1. BaTe₂O₆ (space group Cmcm): r²SCAN+rVV10 conventional cell volume 520.2 Å³, number of atoms in the cell 36, volume per atom 14.45 Å³
2. MnAsO4·H2O (space group C2/c): r²SCAN unit cell volume 383.4 Å³, number of atoms in the cell 36, volume per atom 10.65 Å³
3. zinc-blende magnesium selenide (space group F4̄3m): HSE06 cell volume 211.4 Å³, number of atoms in the cell 8, volume per atom 26.43 Å³
4. SnBiSb₂ (space group R3m): r²SCAN volume of the unit cell (hexagonal axes, Z = 3) 383.9 Å³
5. Zr₄CN₃ (space group C2/m): PET-OMAD-S (machine-learned potential) unit cell volume (Z = 2) 192.4 Å³, volume per atom 12.02 Å³
6. ZnSiS₃ (space group R3m): PBE+D3(BJ) unit-cell volume (hexagonal axes) 274.9 Å³, number of formula units Z 3, volume per atom 18.33 Å³
7. WSe₂O (space group P4/mmm): PBEsol unit cell volume 91.22 Å³, number of formula units Z 1
8. defect chalcopyrite CdAl2S4 (space group I-4): r²SCAN+rVV10 conventional cell volume 312.5 Å³, number of formula units Z 2, volume per atom 22.32 Å³
9. KAlF4 (space group I-4m2): PET-MAD-S 1.6+D3(BJ) (machine-learned potential) unit-cell volume 179.5 Å³, number of formula units Z 2
10. Ag₅GeO₄ (space group P2₁/c): r²SCAN cell volume 582.0 Å³, number of formula units Z 4, volume per atom 14.55 Å³
11. Sr₄CaCdO₆ (space group C2/m): SevenNet-0 (machine-learned potential) unit-cell volume 391.4 Å³, number of formula units Z 2
12. LaAuO₂ (space group Pnnm): HSE06 cell volume V 136.9 Å³, number of formula units Z 2, volume per atom 17.12 Å³
13. Cd₂AuGaO₄ (space group P3̄m1): PBE cell volume (Z = 1) 111.0 Å³
14. alpha-nickel(II) sulfide (space group P6₃/mmc): vdW-DF2 conventional cell volume 60.47 Å³, number of atoms in the cell 4
15. Au2HfO5 (space group P1): r²SCAN unit cell volume 100.6 Å³, number of atoms in the cell 8
16. ZrRuSi (space group Pnma): PET-OMat-S (machine-learned potential) conventional cell volume (Z = 4) 195.1 Å³, volume per atom 16.26 Å³